| Compound | Symmetry | Theory | Unit cell volume [Å³] | Number of atoms in the cell |
|---|---|---|---|---|
| HgTe | F-43m | PET-OMat-S (machine-learned potential) | 296.6 | 8 |